First-principles data

ZrB₁₂H₁₂ (No. 15); r²SCAN; electron effective mass parallel to the layers: 0.57 m_e; electron effective mass for density of states calculations: 3.0 m_e; effective density of states in the conduction band at room temperature: 1.3e+20 cm^-3; energy of the next same-spin conduction band above the lowest conduction band: 0.39 eV; effective mass of a hole (m*_h): 1.7 m_e; hole effective mass parallel to the layers: 1.1 m_e
TbTmS₂Cl₂ (No. 25); r²SCAN+rVV10; electron effective mass parallel to the layers: 0.89 m_e; electron effective mass for density of states calculations: 1.1 m_e; effective density of states in the conduction band at room temperature: 2.9e+19 cm^-3; splitting between the lowest and second-lowest conduction bands: 0.19 eV; effective mass of a hole (m*_h): 0.56 m_e; hole effective mass parallel to the layers: 0.37 m_e